{"formula": "Sc2SiGeTe6", "sg": "R3", "xc": "DFT (LDA)", "wavenumber of the lowest-lying optical phonon at the Brillouin zone centre (negative if imaginary) [cm⁻¹]": 61.80}
{"formula": "Al1 B1 Ga3 P5", "sg": "R3m, #160", "case": "-2.25% uniaxial deformation along [11-20]", "xc": "PET-MAD-S 1.6+D3(BJ) (machine-learned potential)", "wavenumber of the lowest-lying optical phonon at the Brillouin zone centre (negative if imaginary) [cm⁻¹]": 64.64}
{"formula": "Au1 Ge4 Ni4 Pd1 Rh2", "sg": "I4mm, #107", "case": "+0.8% equibiaxial strain in (001)", "xc": "DFT-r2SCAN", "wavenumber of the lowest-lying optical phonon at the Brillouin zone centre (negative if imaginary) [cm⁻¹]": 64.76}
{"formula": "Al9 Pt2 Sr1", "sg": "P6/mmm, #191", "xc": "DFT-PBEsol", "wavenumber of the lowest-lying optical phonon at the Brillouin zone centre (negative if imaginary) [cm⁻¹]": -96.99}
{"formula": "Cl2 Hg1 O2 Sn1 Sr1", "sg": "Cm, #8", "xc": "DFT-r2SCAN", "wavenumber of the lowest-lying optical phonon at the Brillouin zone centre (negative if imaginary) [cm⁻¹]": 67.95, "average high-frequency dielectric constant": 4.173, "polarization-averaged long-wavelength refractive index": 2.043}
{"formula": "Ba1 O4 Y2", "sg": "Fd-3m, #227", "xc": "DFT-r2SCAN", "wavenumber of the lowest-lying optical phonon at the Brillouin zone centre (negative if imaginary) [cm⁻¹]": 111.0, "Tr(κL)/3 at 300 K [W/m·K]": 9.139, "directionally averaged lattice thermal conductivity at 300 K without isotope scattering [W/m·K]": 9.158, "expt.": "Ba1 O4 Y2 (orthorhombic, Pnma): thermal conductivity = 3.1 W/(m K) (298 K)"}
{"formula": "Al1 Au1 Ti1", "sg": "P-6m2, #187", "xc": "rev-vdW-DF2", "wavenumber of the lowest-lying optical phonon at the Brillouin zone centre (negative if imaginary) [cm⁻¹]": 105.7}
{"formula": "Bi1 F3", "sg": "Cmcm, #63", "xc": "r²SCAN+D3(BJ)", "wavenumber of the lowest-lying optical phonon at the Brillouin zone centre (negative if imaginary) [cm⁻¹]": 33.66}
{"formula": "Al4 P3 Sb1", "sg": "Amm2, #38", "xc": "GFN1-xTB (tight binding)", "wavenumber of the lowest-lying optical phonon at the Brillouin zone centre (negative if imaginary) [cm⁻¹]": 26.02}
{"formula": "Pt5 Rh1", "sg": "C2/m, #12", "case": "+3.6% [100] uniaxial strain, lateral dimensions fixed", "xc": "DFT-r2SCAN", "wavenumber of the lowest-lying optical phonon at the Brillouin zone centre (negative if imaginary) [cm⁻¹]": 75.42}
{"formula": "Al1 Au1 S2", "sg": "I-42d, #122", "xc": "DFT-r2SCAN", "wavenumber of the lowest-lying optical phonon at the Brillouin zone centre (negative if imaginary) [cm⁻¹]": -48.42}
{"formula": "tetragonal HfO2", "case": "+1% uniaxial deformation along [110]", "xc": "DFT-PBEsol", "wavenumber of the lowest-lying optical phonon at the Brillouin zone centre (negative if imaginary) [cm⁻¹]": 64.23, "average high-frequency dielectric constant": 5.183, "Tr(κL)/3 at 300 K [W/m·K]": 3.731, "in-plane (⊥ c) lattice thermal conductivity at 300 K [W/m·K]": 4.023, "c-axis lattice thermal conductivity at 300 K [W/m·K]": 3.149, "directionally averaged lattice thermal conductivity at 300 K without isotope scattering [W/m·K]": 3.734, "expt.": "unstrained HfO2 (phase not stated): electronic permittivity = 4 (from refractive index squared), thermal conductivity = 1.7 W/(m K), thermal conductivity = 1.14 W/(m K) (298 to 698 K), thermal conductivity = 1.73 W/(m K) (ceramic, density 9.0 g/cm3)"}
{"formula": "PtPdCuSn", "sg": "I-4m2", "xc": "DFT-r2SCAN", "wavenumber of the lowest-lying optical phonon at the Brillouin zone centre (negative if imaginary) [cm⁻¹]": 77.18, "ρph(300 K) in the ab plane [uOhm cm]": 10.38, "ρph(300 K) along c [uOhm cm]": 5.492, "electron-phonon coupling strength λ": 0.318, "electron mean free path λ (300 K) [nm]": 15.55}
{"formula": "Hf2Al", "sg": "P-62m", "xc": "PET-MAD-S 1.6 (machine-learned potential)", "wavenumber of the lowest-lying optical phonon at the Brillouin zone centre (negative if imaginary) [cm⁻¹]": 79.09}
{"formula": "Zr5C", "sg": "R-3m", "xc": "PET-OMAD-S (machine-learned potential)", "wavenumber of the lowest-lying optical phonon at the Brillouin zone centre (negative if imaginary) [cm⁻¹]": 17.65}
{"formula": "CaAl2O4", "sg": "P21/m", "case": "-2.4% uniaxial strain along [100]", "xc": "DFT-r2SCAN", "wavenumber of the lowest-lying optical phonon at the Brillouin zone centre (negative if imaginary) [cm⁻¹]": 165.2, "average high-frequency dielectric constant": 3.074, "polarization-averaged long-wavelength refractive index": 1.753, "expt.": "unstrained CaAl2O4 (P21/c): refractive index = 1.643 (at 589 nm, single value)"}
{"formula": "Al5 As3 Sb2", "sg": "Imm2, #44", "xc": "PET-MAD-S 1.6 (machine-learned potential)", "wavenumber of the lowest-lying optical phonon at the Brillouin zone centre (negative if imaginary) [cm⁻¹]": 59.52, "Tr(κL)/3 at 300 K [W/m·K]": 30.93, "directionally averaged lattice thermal conductivity at 300 K without isotope scattering [W/m·K]": 31.36}
{"formula": "Pd1 Pt3", "sg": "I4/mmm, #139", "case": "cell parameters taken from PdCu3", "xc": "EAM (force field)", "wavenumber of the lowest-lying optical phonon at the Brillouin zone centre (negative if imaginary) [cm⁻¹]": 130.6}
{"formula": "SrLaCu", "sg": "Cmcm", "xc": "DFT-HSE06", "wavenumber of the lowest-lying optical phonon at the Brillouin zone centre (negative if imaginary) [cm⁻¹]": 37.99}
{"formula": "Al1 Ga3 N1 P3", "sg": "Pmm2, #25", "xc": "HSEsol", "wavenumber of the lowest-lying optical phonon at the Brillouin zone centre (negative if imaginary) [cm⁻¹]": 98.43}
{"formula": "Ag1 In1 Ni2", "sg": "P4/mmm, #123", "xc": "DFT-r2SCAN", "wavenumber of the lowest-lying optical phonon at the Brillouin zone centre (negative if imaginary) [cm⁻¹]": 100.5}
{"formula": "Ge2 Se1 Te1", "sg": "R3m, #160", "case": "+3% uniaxial deformation along [1-100]", "xc": "r²SCAN+rVV10", "wavenumber of the lowest-lying optical phonon at the Brillouin zone centre (negative if imaginary) [cm⁻¹]": 51.44}
{"formula": "B11 TiAg", "sg": "P4/nmm", "case": "+1.6% uniaxial strain along [110]", "xc": "EAM (force field)", "wavenumber of the lowest-lying optical phonon at the Brillouin zone centre (negative if imaginary) [cm⁻¹]": 80.85}
{"formula": "In5 N1 P4", "sg": "I-4, #82", "xc": "DFT-PBEsol", "wavenumber of the lowest-lying optical phonon at the Brillouin zone centre (negative if imaginary) [cm⁻¹]": 70.88, "Tr(κL)/3 at 300 K [W/m·K]": 30.96, "in-plane (⊥ c) lattice thermal conductivity at 300 K [W/m·K]": 31.46, "c-axis lattice thermal conductivity at 300 K [W/m·K]": 29.96, "directionally averaged lattice thermal conductivity at 300 K without isotope scattering [W/m·K]": 31.11}